WRuCoNi [Pmmm, No. 47]
functional: DFT-HSE06
net spin moment: 0.44 μ_B/atom